DFT results

At the r2SCAN+U level, triclinic V₄O₃F₉ (space group P1) shows a unit cell volume (16 atoms) of 201.1 Å³ and a volume per atom of 12.57 Å³. According to r²SCAN, Na3AuO2 (space group P42/mnm) has a unit cell volume (24 atoms) of 425.5 Å³ and a volume per atom of 17.73 Å³. At the N12 level, Hf₂AlC MAX phase (space group P6₃/mmc) shows a unit cell volume of 128.7 Å³, a number of atoms in the cell of 8 and a volume per atom of 16.09 Å³. According to r²SCAN, orthorhombic BaCaZr₂O₆ (space group Imm2) has a unit cell volume of 279.6 Å³ and a number of formula units Z of 2. According to GGA-PBEsol, cubic Cu₄NCl (space group P-43m) has a unit cell volume (Z = 1) of 94.75 Å³ and a volume per atom of 15.79 Å³. According to GGA-PBE, fluorite-type TiH₂ has a unit cell volume (12 atoms) of 86.47 Å³. According to HSE, tetragonal MgHgZn₂Te₄ (space group I-4) has a unit cell volume of 505.7 Å³ and a number of formula units Z of 2. According to GGA-PBEsol, orthorhombic Bi₂OSe₂ (space group Cmc2₁) has a unit cell volume of 478.7 Å³ and a number of formula units Z of 4. According to rVV10, triclinic Zn₅HgS₆ (space group P1) has a unit cell volume (Z = 1) of 233.6 Å³. According to r2SCAN+D3(BJ), orthorhombic CuSnO₂ (space group Imma) (remark: not the ground state) has a unit cell volume of 264.2 Å³ and a number of formula units Z of 4. According to r2SCAN+rVV10, tetragonal Ga₂TeS₂ (space group I4₁md) has a unit cell volume of 508.6 Å³ and a number of formula units Z of 4. At the GGA-PBEsol level, orthorhombic TbNiAl₂ (space group Cmcm) shows a unit cell volume (16 atoms) of 278.7 Å³. At the r²SCAN level, trigonal Rb₂ScInO₄ (space group P-3m1) shows a unit cell volume (8 atoms) of 120.4 Å³. At the GGA-PBE level, CdI2-type GeI2 (space group P-3m1) shows a unit cell volume of 124.7 Å³, a number of formula units Z of 1 and a volume per atom of 41.56 Å³. According to r2SCAN+rVV10, hexagonal WSeS (space group P-6m2) has a unit cell volume (6 atoms) of 116.0 Å³. According to GGA-PBE, orthorhombic Hf₃Co₄Si₄ (space group Immm) has a unit cell volume of 306.7 Å³ and a number of formula units Z of 2.